| crystal | symmetry | functional | computed least direct gap with spin-orbit coupling [eV] | experiment |
|---|---|---|---|---|
| triclinic I4Cl | P1 | r2SCAN+rVV10 | 1.01 | - |
| Zn4AsPI2 | I-4 | r2SCAN+rVV10 | 1.94 | - |
| HgCdBr2 | R-3m | r2SCAN+rVV10 | 2.62 | - |
| monoclinic C8H6Cu2I2N2 | P21/c | r2SCAN+rVV10 | 0.85 | - |
| BaTaO2N | P4mm | r2SCAN | 1.84 | - |
| monoclinic CuMo2SbO8 | C2/c | r2SCAN | 0.80 | - |
| YGaI4 | C2/m | r2SCAN+rVV10 | 1.32 | - |
| PbBi2Se4 | R-3m | r2SCAN+rVV10 | 0.10 | band gap = 0.32 eV |
| trigonal Sr6N3HI2 | P-3m1 | r2SCAN+rVV10 | 2.22 | - |